GeHfSiN$_{4}$ [No. 6] by PET-OMAD-S (machine-learned potential) → cell volume V (Z = 2) 180.9 Å³